With r2SCAN, we obtain for Ca₂RhIr₂ in #71 an average Ca Bader charge of 1.38 e, an average Rh Bader charge of -0.68 e and an average Ir Bader charge of -1.04 e.
With r2SCAN, we obtain for NiAgSn₂ in #164 an average Ni Bader charge of -0.45 e, an average Ag Bader charge of -0.26 e and an average Sn Bader charge of 0.36 e.
Calculations on Mn2Ge in P63/mmc with r2SCAN yield an average Mn Bader charge of 0.43 e and an average Ge Bader charge of -0.85 e.
Calculations on NiCuAs in #129 with r2SCAN yield an average Ni Bader charge of 0.07 e, an average Cu Bader charge of 0.28 e and an average As Bader charge of -0.34 e.
With r2SCAN, we obtain for CuPO₄ in #15 an average Cu Bader charge of 1.43 e, an average P Bader charge of 3.86 e and an average O Bader charge of -1.32 e.
Calculations on Y₂Ni₃IrGe₄ in #115 with r2SCAN yield an average Y Bader charge of 1.75 e, an average Ni Bader charge of -0.48 e, an average Ir Bader charge of -1.16 e and an average Ge Bader charge of -0.23 e.
Calculations on Y₂PtIn₃ in #25 with r2SCAN yield an average Y Bader charge of 1.66 e, an average Pt Bader charge of -1.66 e and an average In Bader charge of -0.55 e.
With r2SCAN+rVV10, we obtain for CsYCdS3 in Cmcm an average Cs Bader charge of 0.83 e, an average Y Bader charge of 2.04 e, an average Cd Bader charge of 0.77 e and an average S Bader charge of -1.21 e.
With r2SCAN, we obtain for La₃Mg₄Pd₄ in #71 an average La Bader charge of 1.37 e, an average Mg Bader charge of 1.37 e and an average Pd Bader charge of -2.40 e.
With r2SCAN, we obtain for PdPtCu in #107 an average Pd Bader charge of -0.06 e, an average Pt Bader charge of -0.28 e and an average Cu Bader charge of 0.34 e.
With r2SCAN+rVV10, we obtain for CrGeS₃ in #148 an average Cr Bader charge of 1.40 e, an average Ge Bader charge of 1.04 e and an average S Bader charge of -0.81 e.
Calculations on Hf3Ni8Cu in R3m with r2SCAN yield an average Hf Bader charge of 1.57 e, an average Ni Bader charge of -0.57 e and an average Cu Bader charge of -0.18 e.